GaCrGeO6 (space group P42nm)
functional: r2SCAN+U
mean onsite force constant of the gallium atoms: 252 N/m
mean onsite force constant of the chromium atoms: 396 N/m
mean onsite force constant of the germanium atoms: 339 N/m
mean onsite force constant of the oxygen atoms: 248 N/m

orthorhombic Bi3GaS6 (bismuth gallium sulfide) (space group Cmc21, no. 36), Bi monovacancy, 8b lattice site, (x, y, z) = (0.19, 0.4, 0.07), growth limit where this defect forms most easily
functional: r2SCAN+rVV10 with HSE06 band edges
remark: further charges may be stable
defect formation energy E^f for a mid-gap Fermi level: 0.86 eV